Compound; Symmetry; Functional; Remark; Total moment μ_tot [μB per formula unit]
Ba2OTe; Cmcm; r2SCAN; -; 0.00
CuGaGeP3; P1; r2SCAN+rVV10; -; 0.00
Ba2YFe3O8; P4/mmm; r2SCAN; -; 0.00
AlCo2Mn; Fm-3m; PBEsol; -; 4.01
UHg2; P6/mmm; HSE06; other calculations of this phase find no net moment; 3.31
gallium(III) sulfide; P-31m; rev-vdW-DF2; -; 0.00
CuLuO2; R-3m; r2SCAN; -; 0.00
WGa2N4; R-3; r2SCAN; -; 0.00
CdLiSb; Pnma; r2SCAN+rVV10; -; 0.00
CdTlO2Cl; R-3m; rev-vdW-DF2; -; 0.00
MgAl2S4; R-3m; r2SCAN+rVV10; -; 0.00
VInO3; R-3; r2SCAN; another spin order may be lower; 2.0
Ni8Ta9Ti13; R3m; PBE; -; 0.00
NaFeCr2O8; C2/m; PBE; -; 0.00
bismuth indate; I4/m; r2SCAN; -; 0.00
BaSrCrRuO6; P63mc; r2SCAN; -; 4.0
Ga12AuY4; Im-3m; r2SCAN; -; 0.00
HfBF; P-3m1; r2SCAN+rVV10; -; 0.00
Cr4Na3O12; C2; r2SCAN+U; -; 0.00
Cr4VSr5O14; P-3m1; r2SCAN; another spin order may be lower; 0.98
Ba2Mn2O5; Imma; r2SCAN+U; -; 8.00
δ-MoN; P63mc; BLYP; -; 0.00
Zr5SiBi3; P63/mcm; r2SCAN; -; 0.00
Mn2Sb2O7; P3121; r2SCAN+U; the magnetic order is undecided; 0.00